r2SCAN+rVV10 predicts that HfZrO4(101) [P-1] [baddeleyite (-101)] with an Al(111) [Fm-3m] overlayer has a shortest interfacial contact distance of 1.80 angstrom and an interface dipole (ID) of 0.867 eV.
r²SCAN gives CaCuGa4Ni2 (#166) an unscreened free-electron (Drude) plasma energy of 5.76 eV, a lowest bare plasma energy over all polarisations of 3.09 eV, a lowest volume plasmon energy Ep of 13.92 eV, a Q_LSP (−ε′/ε″) at 633 nm of 0.26, an absorptance averaged over the solar spectrum in the opaque limit of 37 % and a visible light transmittance of a 10 nm film of 37 %.
r²SCAN gives Bi2O5Sr2 (#11) (absolute temperature 600 K) a median free path of the heat carriers of 20 nm, a v_median of heat-carrying phonons of 1.8 km/s and a median lifetime of the phonons responsible for heat conduction of 10 ps.
r²SCAN gives AgSScSe (#8) a phonon free energy at 50 K of 28 meV atom⁻¹, a phonon free energy at 100 K of 23 meV atom⁻¹, a phonon free energy at 200 K of 0.0 meV atom⁻¹, a phonon free energy at 298 K of -34 meV atom⁻¹, a phonon free energy at 600 K of -180 meV atom⁻¹ and a phonon free energy at 1000 K of -433 meV atom⁻¹.